Computed values

Calculations on orthorhombic GeSnSr2 (space group Amm2, no. 38) with r2SCAN yield a reflectance dip wavelength of 500 nm and a reflectance R(λ_dip) of 42 %.

Calculations on hexagonal Co6Si4Zr (space group P-6m2, no. 187) with r2SCAN yield a principal component of the electric field gradient at the zirconium site of -5.49 ×10²¹ V/m², a ηQ(Zr) of 0.00, an absolute value of eQV_zz/h at the zirconium nucleus of 23.3 MHz and a highest Zr NQR frequency of 7.00 MHz.

With r2SCAN, we obtain for tetragonal InZn2Zr2 (space group P4/mbm, no. 127) a weighted surface energy γ̄ (Wulff shape) of 1.59 J/m2, a surface area fraction of the dominant form on the equilibrium crystal shape of 31 %, a flatness of the crystal's equilibrium form of 1, a crystal elongation from the Wulff construction of 1.06, a sphericity of the Wulff shape of 0.96 and an energy of formation of a 5 nm nanocrystal of -0.132 eV atom⁻¹.

Calculations on monoclinic Ca3Ga3Pd (space group C2/m, no. 12) with r2SCAN yield a closest Ga–Ga contact distance of 2.55 angstrom, a shortest Pd–Ga distance of 2.55 angstrom and a shortest Ca–Ga distance of 3.10 angstrom.

With r2SCAN, we obtain for tetragonal Ag3In4Sr2Zn (space group P-4m2, no. 115) a mean Bader effective charge QB of Sr of 1.41 e, a mean Bader effective charge QB of Ag of -0.72 e, a mean Bader effective charge QB of Zn of -0.25 e and a mean Bader effective charge QB of In of -0.11 e.

Calculations on the RhSi/Si(111) metal-semiconductor junction, with interfacial Te with r2SCAN yield an interfacial energy of 1.11 J/m2.

Calculations on CaMo2O4 (space group Pnma) with r2SCAN+U yield a maximum integrated spin magnetization within an atomic sphere of 1.67 μ_B and an energy of the lowest competing magnetic order relative to the lowest altermagnetic order of -78 meV per magnetic atom.

With PET-MAD-S 1.6 (machine-learned potential), we obtain for NiCuIn4 (space group P4/mmm) a lowest zone-centre optic mode frequency (negative when imaginary) of 65.63 cm⁻¹.